DFT results

| Crystal | Symmetry | Functional | Result |
|---|---|---|---|
| CaNiSnGe<sub>2</sub> | #42 | PBEsol+DMFT | electronic heat capacity coefficient γ 4.780 mJ/(mol K²) |
| Fe2NiPt | P4/mmm | r2SCAN | energy above hull 0.0 meV/atom; cohesive energy 5.16 eV/atom; states at Fermi level 0.63 per eV per atom; unenhanced Sommerfeld coefficient 5.92 mJ/(mol K²); density 12.04 g/cm³; formation energy with spin-orbit coupling -0.242 eV/atom |